At the r2SCAN+D3(BJ) level, monoclinic Se₆Sn₂TaTe₂V (Pm) shows a volume of the conventional unit cell (12 atoms) of 313.8 Å³.
At the LAK level, L12 Fe₃Pt shows a volume of the conventional unit cell (4 atoms) of 55.44 Å³.
At the r²SCAN level, monoclinic Ba-Au-Al compound Ba₂AuAl₂ (C2/c) shows a volume of the conventional unit cell of 619.0 Å³, a number of formula units Z of 4 and a volume per atom of 30.95 Å³.
At the rSCAN level, cubic scandium selenide (ScSe) (F4̄3m) shows a volume of the conventional unit cell of 217.4 Å³ and a number of formula units Z of 4.
According to PBEsol, tetragonal ordered Hf₀.₅Zr₀.₅N (P4/mmm) has a volume of the conventional unit cell of 46.25 Å³ and a number of atoms in the cell of 4.
According to r²SCAN, PbMg3Se2Te2 (Amm2) has a volume of the conventional unit cell of 501.4 Å³ and a number of formula units Z of 2.
According to MACE-MPA-0 (machine-learned potential), cubic lanthanum zinc oxide (La₃ZnO) (Pm3̄m) has a volume of the conventional unit cell (5 atoms) of 125.0 Å³.
According to r²SCAN, orthorhombic O₅P₂ (Pnma) has a volume of the conventional unit cell of 259.3 Å³ and a number of atoms in the cell of 28.
According to r2SCAN+rVV10, hexagonal SSb (P6₃/mmc) has a volume of the conventional unit cell of 89.08 Å³, a number of atoms in the cell of 4 and a volume per atom of 22.27 Å³.
According to PBEsol, InAl2N3 (P3m1) has a volume of the conventional unit cell of 72.39 Å³ and a number of atoms in the cell of 6.
At the LDA level, orthorhombic hafnium zirconium oxide (Hf₃ZrO₆) (Cmm2) shows a volume of the conventional unit cell of 212.2 Å³, a number of formula units Z of 2 and a volume per atom of 10.61 Å³.
According to WC, trigonal niobium molybdenum aluminum carbide (Nb₃MoAl₂C₂) (P3m1) has a volume of the conventional unit cell of 112.4 Å³ and a number of atoms in the cell of 8.
According to HSE06, tetragonal V-Rh-Ga compound VRh₃Ga₂ (P4/mmm) has a volume of the conventional unit cell of 80.26 Å³, a number of atoms in the cell of 6 and a volume per atom of 13.38 Å³.
According to GFN1-xTB (tight binding), rhombohedral Al₄AsP₂Sb (R3m) has a volume of the conventional unit cell (hexagonal axes) of 532.2 Å³ and a number of formula units Z of 3.
At the LDA level, orthorhombic Ca-In compound Ca₂In (Pnma) shows a volume of the conventional unit cell of 354.9 Å³ and a number of atoms in the cell of 12.
According to RPBE, RbCl (Pm-3m) has a volume of the conventional unit cell of 69.96 Å³ and a number of formula units Z of 1.
According to r²SCAN, orthorhombic Al₂GaIr₂PdTi₃ (Amm2) has a volume of the conventional unit cell (Z = 2) of 273.8 Å³.
At the HSE06 level, orthorhombic ordered Ba₀.₇₅Ca₀.₂₅Te₀.₅Se₀.₅ (Imm2) shows a volume of the conventional unit cell (32 atoms) of 1197 Å³.
According to PBEsol, rhombohedral ordered Ti₀.₅Zr₀.₅O₂ (R3̄m) has a volume of the conventional unit cell (hexagonal axes) of 359.9 Å³ and a number of atoms in the cell of 36.
According to r²SCAN, cubic titanium tantalum nitride (Ti₃TaN₄) (Pm3̄m) has a volume of the conventional unit cell of 78.40 Å³ and a number of formula units Z of 1.
According to r²SCAN, trigonal titanium molybdenum arsenide (TiMoAs₂) (P3̄m1) has a volume of the conventional unit cell (4 atoms) of 65.84 Å³.
At the r²SCAN level, orthorhombic Cu-Zn-Al compound CuZnAl (Pnma) shows a volume of the conventional unit cell (Z = 4) of 179.2 Å³.
At the r²SCAN level, triclinic potassium copper oxide (K₇Cu₃O₈) (P1̄) shows a volume of the conventional unit cell of 314.6 Å³ and a number of atoms in the cell of 18.
At the rev-vdW-DF2 level, trigonal Hf₃Se₇TeV (P3m1) shows a volume of the conventional unit cell of 292.3 Å³ and a number of atoms in the cell of 12.
At the PET-OMat-S (machine-learned potential) level, Cd4HgSe2Te3 (R3m) shows a volume of the conventional unit cell (hexagonal axes) of 1015 Å³ and a number of formula units Z of 3.
At the PBE level, rhombohedral As₅Sb₃ (R3m) shows a volume of the conventional unit cell (hexagonal axes) of 624.1 Å³, a number of atoms in the cell of 24 and a volume per atom of 26.00 Å³.
According to TM, tetragonal AsBa₆Br₄Cl₂Sb (I4/mmm) has a volume of the conventional unit cell (28 atoms) of 1146 Å³.
At the PBE level, monoclinic copper cobalt aluminum oxide (CuCo₂AlO₄) (C2/m) shows a volume of the conventional unit cell (Z = 2) of 164.8 Å³.
At the r²SCAN level, orthorhombic manganese tin telluride (MnSn₄Te₅) (Pmn2₁) shows a volume of the conventional unit cell (20 atoms) of 662.0 Å³ and a volume per atom of 33.10 Å³.
At the r²SCAN level, cubic Sc-W-Tc compound ScWTc₂ (Fm3̄m) shows a volume of the conventional unit cell of 249.8 Å³, a number of atoms in the cell of 16 and a volume per atom of 15.61 Å³.
According to r²SCAN, O3-type CrNaS₂ has a volume of the conventional unit cell (hexagonal axes) of 214.3 Å³, a number of formula units Z of 3 and a volume per atom of 17.86 Å³.
At the MACE-MPA-0 (machine-learned potential) level, Ge5Si2C (P3m1) shows a volume of the conventional unit cell (8 atoms) of 158.6 Å³ and a volume per atom of 19.83 Å³.